| compound | space group | functional | remark | result |
|---|---|---|---|---|
| cesium hexafluorohafnate (Cs2HfF6) | P-3m1 | r2SCAN meta-GGA | - | unit cell volume (Z = 1) 175.9 Å³ |
| Nb3Se2Te4 | P3m1 | DFT-LDA | - | unit cell volume (9 atoms) 215.0 Å³ |
| Cr2MoVN4 | P3m1 | TM | - | unit cell volume 69.67 Å³; number of atoms in the cell 8; volume per atom 8.708 Å³ |
| Sc2SnO | P6_3/mmc | r2SCAN meta-GGA | - | unit cell volume 134.0 Å³; number of atoms in the cell 8; volume per atom 16.75 Å³ |
| WMoC | R3m | SevenNet-l3i5 (machine-learned potential) | - | unit cell volume (hexagonal axes, 9 atoms) 114.9 Å³ |
| Au2CuPd2Sn | R3m | r2SCAN meta-GGA | - | unit cell volume (hexagonal axes) 312.3 Å³; number of formula units Z 3 |
| LiAgCl3 | R3c | PET-MAD-S 1.6 (machine-learned potential) | - | unit cell volume (hexagonal axes, Z = 6) 636.0 Å³ |
| WMoS3Se | P3m1 | GFN1-xTB (tight binding) | doubtful: it relaxed to a cell whose proportions differ from the given one's by over 8% | unit cell volume 106.3 Å³; number of formula units Z 1 |
| Li3RhO4 | I4/mmm | r2SCAN meta-GGA | - | unit cell volume 163.0 Å³; number of atoms in the cell 16; volume per atom 10.19 Å³ |
| Fe4Pt5 | I4/mmm | MACE-MPA-0 (machine-learned potential) | - | unit cell volume 258.4 Å³; number of atoms in the cell 18 |
| LuCuSSe | P3m1 | GGA-PBEsol | - | unit cell volume (4 atoms) 81.52 Å³ |
| MgMn2Bi2 | P-3m1 | r2SCAN meta-GGA | - | unit cell volume 130.1 Å³; number of atoms in the cell 5 |